DFT results

compound & space group & theory & remark & result \\
\hline
InAlIrO$_6$ & P-31c & DFT-r2SCAN & - & energy above the convex hull 42 meV/atom; cohesion energy 5.08 eV per atom; ρ$_{calc}$ 7.26 g/cm³; formation energy E$_f$ calculated with spin–orbit coupling (SOC) -1.736 eV per atom \\
Ni$_2$ScSbO$_6$ & R3 & r²SCAN+U & - & stiffness matrix element C$_{11}$ 316 GPa; stiffness matrix element C$_{12}$ 142 GPa; stiffness matrix element C$_{13}$ 131 GPa; stiffness matrix element C$_{33}$ 287 GPa; stiffness matrix element C$_{44}$ 102 GPa; stiffness matrix element C$_{14}$ -5.2 GPa \\
TaNbCo & Fmmm & DFT-r2SCAN & - & interband contribution to ε$_2$ at 3 eV 22; interband contribution to ε$_2$ at 5 eV 13 \\
O5 Rb2 S1 Se1 & #1 & DFT (LDA) & doubtful: it includes the strain energy of another functional's geometry & formation energy from the elements -1.7 eV per atom \\